First-principles data

Crystal  Space group  Functional  Result
double perovskite Ca2FeWO6  P21/c  r2SCAN+U  electrons per atom (filled shells, Fe 3d) 6.1; band centre from the valence band top (filled shells, Fe 3d) -3.51 eV; electrons per atom (filled shells, W 5d) 3.0; band centre from the valence band top (filled shells, W 5d) -5.97 eV; electrons per atom (filled shells, O 2p) 5.1; band centre from the valence band top (filled shells, O 2p) -4.02 eV
Rb3CrPu2Te6  C2/m  r2SCAN+rVV10  electrons per atom (filled shells, Rb 4p) 6.0; band centre from the valence band top (filled shells, Rb 4p) -11.59 eV; electrons per atom (filled shells, Cr 3d) 4.7; band centre from the valence band top (filled shells, Cr 3d) -2.06 eV; electrons per atom (filled shells, Pu 6d) 2.1; electrons per atom (filled shells, Pu 5f) 5.4
Fr3Sn2Br7  I4/mmm  r2SCAN+rVV10  electrons per atom (filled shells, Sn 5s) 1.9; band centre from the valence band top (filled shells, Sn 5s) -6.14 eV; electrons per atom (filled shells, Sn 5p) 1.6; electrons per atom (filled shells, Br 4p) 5.5; band centre from the valence band top (filled shells, Br 4p) -3.41 eV
Ni12SiSb3  P4/mmm  DFT (r2SCAN)  electrons per atom (filled shells, Ni 3d) 8.9; band centre from the Fermi level (filled shells, Ni 3d) -2.14 eV; electrons per atom (filled shells, Si 3p) 3.0; band centre from the Fermi level (filled shells, Si 3p) -5.12 eV; electrons per atom (filled shells, Sb 5s) 1.6; band centre from the Fermi level (filled shells, Sb 5s) -11.16 eV